1. Sc4TeSe [P21/m, #11]: r²SCAN Sc–Se nearest-neighbor distance 2.65 Å, Sc–Te nearest-neighbor distance 2.92 Å
2. MgPdSn2 [Cmcm]: r²SCAN Pd–Sn nearest-neighbor distance 2.79 Å, Mg–Pd nearest-neighbor distance 2.87 Å
3. V3Pd6Pt2 intermetallic [P-1, #2]: r²SCAN V–Pt nearest-neighbor distance 2.64 Å, V–Pd nearest-neighbor distance 2.65 Å
4. manganese scandium indium telluride (MnScInTe3) [Cmcm, #63]: r2SCAN+rVV10 Mn–Te nearest-neighbor distance 2.66 Å, Sc–Te nearest-neighbor distance 2.96 Å, In–Te nearest-neighbor distance 3.45 Å
5. Ba5InGa5 intermetallic [P-6m2, #187]: r²SCAN Ga–Ga nearest-neighbor distance 2.59 Å, Ba–Ga nearest-neighbor distance 3.54 Å, Ba–Ba nearest-neighbor distance 3.56 Å, Ba–In nearest-neighbor distance 3.58 Å
6. C8H8NO9Pr [P-1, #2]: r2SCAN+rVV10 H–O nearest-neighbor distance 0.97 Å, N–H nearest-neighbor distance 1.03 Å, H–C nearest-neighbor distance 1.08 Å, C–O nearest-neighbor distance 1.25 Å, C–C nearest-neighbor distance 1.37 Å, Pr–O nearest-neighbor distance 2.46 Å
7. Ba6Sr23 intermetallic [Fm-3m, #225]: r²SCAN Sr–Sr nearest-neighbor distance 3.95 Å, Ba–Sr nearest-neighbor distance 4.69 Å
8. barium strontium molybdenum oxide (BaSr3Mo4O12) [P4/nmm, #129]: r2SCAN+U Mo–O nearest-neighbor distance 1.89 Å, Sr–O nearest-neighbor distance 2.80 Å, Ba–O nearest-neighbor distance 2.88 Å
9. hafnium platinum indium antimonide (Hf2Pt2InSb) [I-42d, #122]: r²SCAN Hf–Pt nearest-neighbor distance 2.73 Å, Pt–Sb nearest-neighbor distance 2.73 Å, Pt–In nearest-neighbor distance 2.77 Å
10. Ga17Al12 intermetallic [I-43m, #217]: r²SCAN Ga–Ga nearest-neighbor distance 2.72 Å, Ga–Al nearest-neighbor distance 2.73 Å
11. barium magnesium gallium nitride (BaMg2Ga2N4) [Cm, #8]: r²SCAN Ga–N nearest-neighbor distance 1.94 Å, Mg–N nearest-neighbor distance 2.04 Å, Ba–N nearest-neighbor distance 2.85 Å
12. Sr2FeSbO6 [I4/m, #87]: r2SCAN+U Sb–O nearest-neighbor distance 1.98 Å, Fe–O nearest-neighbor distance 2.01 Å, Sr–O nearest-neighbor distance 2.61 Å